Simulation summary

| Compound | Symmetry | Theory | EFG V_zz (Cr) [×10²¹ V/m²] | Chromium electric field gradient (EFG) asymmetry parameter | Unsigned quadrupole coupling constant (QCC) of Cr [MHz] | Highest zero-field quadrupole resonance frequency of the Cr nuclei [MHz] | EFG V_zz (Ge) [×10²¹ V/m²] | Germanium electric field gradient (EFG) asymmetry parameter |
|---|---|---|---|---|---|---|---|---|
| AuCrGeSe3 | Cmcm | r²SCAN | 4.75 | 0.23 | 17.2 | 8.68 | 7.72 | 0.64 |